With r2SCAN, we obtain for NbF₃ (space group Ibam) an E_f of -2.96 eV/atom.
With r2SCAN, we obtain for Sc10Ga3Sb3 (space group P-62m) an E_f of -0.81 eV/atom.
With r2SCAN+rVV10, we obtain for Ta₄SnAs₅ (space group Cm) an E_f of -0.47 eV/atom.
Calculations on LaRuSbO₆ (space group P312) with optPBE-vdW yield an E_f of -2.09 eV/atom.
With LDA, we obtain for BaCa4Cd (space group P4/mmm) an E_f of -0.11 eV/atom.
Calculations on Y₄AsBi₃ (space group Cmmm) with mBEEF yield an E_f of -1.19 eV/atom.
With r2SCAN, we obtain for NbVSb₄ (space group Cm) an E_f of -0.20 eV/atom.
Calculations on Ti₆PtPd (space group Pm3̄) with PET-OMAD-S (machine-learned potential) yield an E_f of -0.53 eV/atom.
With r2SCAN+rVV10, we obtain for La₁₂Co₅Ir (space group C2/m) an E_f of -0.03 eV/atom.
With r2SCAN, we obtain for Cu2GaAlO4 (space group P2/m) an E_f of -1.89 eV/atom.
With r2SCAN+D4, we obtain for BaSe₂S (space group P4̄2₁m) (remark: doubtful: it includes the strain energy of another functional's geometry) an E_f of -1.24 eV/atom.
With mBEEF, we obtain for CaP₂S₄ (space group I4/m) (remark: doubtful: it includes the strain energy of another functional's geometry) an E_f of -0.16 eV/atom.
Calculations on a random substitutional alloy of ScMn₀.₅Ru₁.₅ (space group P6₃/mmc) with r2SCAN yield an E_f of -0.41 eV/atom.
With r2SCAN+U, we obtain for Cu₂Fe₃Ti(PO₄)₆ (space group P1) an E_f of -2.16 eV/atom.
Calculations on Sc₆Rh₅Ga (space group Immm) with r2SCAN yield an E_f of -0.97 eV/atom.
Calculations on a random substitutional alloy of Cu₂CdSn₀.₃₃₃Ge₀.₆₆₇Se₄ (space group I4̄2m) with r2SCAN yield an E_f of -0.43 eV/atom.